Compound, Space group, Theory, Formation energy from the elements [eV atom⁻¹]
FeV2Se4, Cm, DFT-r2SCAN, -0.8